Formula & Space group & Theory & Step in the vacuum level across a free layer [eV] \\
\hline
CCl$_2$Mo$_2$ & P$\bar{3}$m1 & r²SCAN+rVV10 & 0.00 \\